1. Nb2S2ICl (Imm2): r2SCAN+SOC hole-band spin splitting 0.00 meV, CB spin splitting 10 meV, conduction-band spin-splitting constant α 0.07 eV Å
2. Pt5PdCo2 (I4/mmm), +1.2% [001] uniaxial strain: DFT-PBEsol (remark: without LO-TO splitting) highest Γ-point phonon frequency 241 1/cm
3. Ag5F2 (C2/m): DFT-r2SCAN Vzz(F) 8.37 ×10²¹ V/m², F quadrupolar asymmetry parameter ηQ 0.14
4. Sc5CuSe8 (F-43m), Cu 2p, reference: copper, in space group 225: DFT-r2SCAN electron binding energy with the valence band edge Ev taken as zero 931.57 eV, core-level shift -1.13 eV, initial-state shift -2.21 eV, core-hole screening contribution to the binding energy shift 1.08 eV
5. SnGa5La12 (Immm): DFT-r2SCAN electronic DOS at the Fermi energy 0.82 per eV per atom
6. BeCd3S4 (I-42m), sulfur on the cadmium site (SCd), position 2a, x/a = 0, y/b = 0, z/c = 0: r2SCAN with HSE06 band edges (remark: further charges may be stable) zero-phonon transition energy for hole capture by the q = -1 defect 1.87 eV, Franck–Condon relaxation energy on hole trapping by the -1 charge state 0.76 eV, mean phonon energy of the q → q + 1 hole-capture transition with q = -1 22 meV, HR factor S, lower limit (h⁺ capture, charge state -1) 33.9, classical hole capture barrier from the configuration coordinate diagram (initial charge -1) 0.40 eV, PL peak position for radiative hole capture by the -1 charge state 1.11 eV
7. InTi5 (P-62m): SevenNet-l3i5 (machine-learned potential) average volume per atom 18.2 Å³ per atom
8. Ga4AlAsP4 (Imm2), +4.5% shear strain between [100] and [010]: DFT-PBEsol computed electronic band gap 1.12 eV
9. C3H6N6O (P2_1/c): r2SCAN+rVV10 shifted to the HSE06 gap n∞ 1.70, ε∞ 2.90, RI at 589 nm 1.74, static electronic birefringence 0.238, birefringence at 589 nm 0.268, Abbe value 27
10. AlGaInPTe3 (Cm): PBEsol+D3(BJ) (remark: doubtful: it includes the strain energy of another functional's geometry) formation energy from the elements -0.22 eV/atom
11. Ag3F2 (I4/mmm): DFT-r2SCAN minimum Ag–F interatomic distance 2.57 Å
12. AuFr3S2 (R-3c): r2SCAN+rVV10 shifted to the HSE06 gap n∞ 2.01, ε∞ 4.02, RI at 589 nm 2.10, static electronic birefringence 0.211, birefringence at 589 nm 0.258, lowest photon energy with direct absorption coefficient α_dir ≥ 1 μm⁻¹ 3.34 eV
13. PtPd3S4(100) (P4_2/m), outermost layer a half-occupied layer of Pd, subsurface Pd and 2 S, from the bulk band edges: DFT-HSE06 surface ionization energy 5.85 eV
14. Ru(0001)–SrO(110) interface: r2SCAN+rVV10 (remark: this method failed a lab check: a work of adhesion's change between two substrates) work of separation 1.36 J/m², interfacial work of adhesion (bounded above by 2γ of the metal) 1.36 J/m², angle of contact 125 deg
15. PbI2 monolayer supported on ZrC(100): r2SCAN+rVV10 unrelaxed work of separation W_sep 0.312 J/m², interface distance d 3.38 Å, WF of the contact 3.94 eV, E_vac(with sheet) − E_vac(without sheet) -0.154 eV
16. MnBiBa2O6 (Fm-3m): r2SCAN+U Ba 5d PDOS at EF (states/eV/Ba atom) 0.001, Bi 6s PDOS at EF (states/eV/Bi atom) 0.14, Bi 6p PDOS at EF (states/eV/Bi atom) 0.015, Mn 3d PDOS at EF (states/eV/Mn atom) 0.21, O 2p PDOS at EF (states/eV/O atom) 0.068
17. SrPt5Ge3 (Cmcm): DFT-r2SCAN hyperbolic bandwidth 0.00 eV, mean imaginary part of the interband dielectric function from 800 to 2500 nm 31
18. ZnAu2Hf (P6_3/mmc): DFT-r2SCAN Vzz(Hf) -16.3 ×10²¹ V/m², Hf quadrupolar asymmetry parameter ηQ 0.00, magnitude of CQ(Hf) 1330 MHz, highest ν_NQR(Hf) 285 MHz, Vzz(Zn) 8.91 ×10²¹ V/m², Zn quadrupolar asymmetry parameter ηQ 0.00
19. SbSe2 (C2/m), -1% biaxial strain in the (001) plane: HSE06+D3 computed electronic band gap 1.25 eV
20. MoS2 monolayer supported on Tl(10-10): r2SCAN+rVV10 with HSE06 band edges (remark: this method failed a lab check: a barrier's change between two contacts, against spectra) electron barrier height 0.249 eV, hole barrier height 1.83 eV
21. AlScSr2O5 (Ima2): DFT-r2SCAN √⟨u_a²⟩ of Sr at 298 K 0.077 Å, r.m.s. amplitude of vibration of strontium parallel to the b axis at 298 K 0.081 Å, u_rms,∥c(Sr, 298 K) 0.098 Å, √⟨u_a²⟩ of Sc at 298 K 0.086 Å, r.m.s. amplitude of vibration of scandium parallel to the b axis at 298 K 0.058 Å, u_rms,∥c(Sc, 298 K) 0.059 Å
22. ZrInSe2 (C2/m): r2SCAN+rVV10 ε″ (interband, 0.5 eV) 22, ε″ (interband, 0.75 eV) 12, ε″ (interband, 1 eV) 6.1, ε″ (interband, 1.25 eV) 4.3, ε″ (interband, 1.5 eV) 3.2, ε″ (interband, 2 eV) 11
23. Ir3Pd3PtFe (Pmm2), up-up-down magnetic order: DFT-r2SCAN net spin moment 0.18 μB/atom
24. Fm-3m CeO2(110) on Pnma Sb2S3(100): r2SCAN+rVV10 work of separation 0.45 J/m², shortest film–substrate distance 2.27 Å, interface dipole Δ -1.39 eV
25. NbHfSc2Si2 (P-4m2): DFT-r2SCAN computed electronic band gap 0.00 eV
26. tetragonal WO3 (P4/ncc), +3.6% [100] uniaxial strain: DFT-PBEsol (remark: doubtful) hole conductivity effective mass (directional harmonic mean) 1.607 mₑ
27. NiZr2Si3 (P6_3/mmc): DFT (LDA) (remark: doubtful: it includes the strain energy of another functional's geometry) formation energy from the elements -0.77 eV/atom
28. LiBC (P6_3/mmc): DFT-r2SCAN specific isochoric heat capacity cv at T = 298 K 1.32 J/g·K
29. AlFeSe3 (Cmc2_1): DFT-PBEsol formation energy from the elements -0.43 eV/atom
30. Sr3GeO5 (P-43m): DFT-r2SCAN ε∞ 3.21, ionic part of the relative permittivity 7.30, refr. index 1.79, double refraction 0.000, sub-bandgap reflectance 0.081, αel 15.1 Å³ per formula unit
31. Ca2Bi2O2Se3 (C2/m), electrons: r2SCAN+SOC (remark: The undoped crystal's own electrons and holes change the coefficient by 10 μV/K or more up to 10¹⁹ per cm³ at 900 K, and the second set's often at heavier doping and lower temperature too. Those values hang on the gap, and on giving electrons and holes the same relaxation time. r2SCAN usually makes a gap too narrow. HSE06 gives these bands a gap of 0.97 eV) Seebeck coefficient at 600 K and a carrier concentration of 1e+18 cm⁻³ -663 μV K⁻¹, Seebeck coefficient at 600 K and a carrier concentration of 1e+19 cm⁻³ -468 μV K⁻¹, Seebeck coefficient at 600 K and a carrier concentration of 1e+20 cm⁻³ -276 μV K⁻¹, Seebeck coefficient at 600 K and a carrier concentration of 1e+21 cm⁻³ -110 μV K⁻¹
32. Cs2AuHCl6 (I4/mmm): r2SCAN+rVV10 electron effective mass in the ab plane 1.2 mₑ